InBr3 [Fddd] was studied in r2SCAN meta-GGA, where its total magnetic moment equals 0.00 μB/formula unit.